{"formula": "Na6Cu9(PO4)8", "sg": "P-1", "xc": "r2SCAN+U", "Curie Weiss temperature [K]": -26}
{"formula": "CrGaMn2O6", "sg": "P1", "xc": "r2SCAN+U", "Curie Weiss temperature [K]": 63}
{"formula": "BaCo2(PO4)2", "sg": "R-3", "xc": "r2SCAN+U", "Curie Weiss temperature [K]": 33}
{"formula": "Zn6TaTi2", "sg": "P6/mmm", "xc": "r2SCAN", "Curie Weiss temperature [K]": 73}